Computed values

Crystal & Space group & Functional & Result \\
\hline
Rb$_3$V$_2$Cl$_2$F$_5$ & I4/mmm, tetragonal & r2SCAN+U & unit cell volume 449.0 Å³; number of atoms in the cell 24 \\
Ta$_3$Zr$_2$Fe$_2$ & C2/m, monoclinic & DFT-r2SCAN & unit cell volume (Z = 2) 243.7 Å³ \\
Ta$_3$V$_3$C & Fd$\bar{3}$m, cubic & DFT-PBEsol & unit cell volume (Z = 16) 1562 Å³; volume per atom 13.95 Å³ \\
LiNi$_3$Si & R3m, rhombohedral & DFT-r2SCAN & unit cell volume (hexagonal axes) 310.5 Å³; number of formula units Z 6 \\